c-hafnia by derived from HSE06, and from the study of self-trapping (r²SCAN, with the carrier's self-interaction removed), with any spin-orbit correction -> calculated band gap, with any spin-orbit shift, less the depth of the self-trapped electron's level 4.55 eV
BaSrHfSnO₆ (F-43m) by derived from HSE06, and from the study of self-trapping (r²SCAN, with the carrier's self-interaction removed), with any spin-orbit correction -> calculated band gap, with any spin-orbit shift, less the depth of the self-trapped electron's level 4.03 eV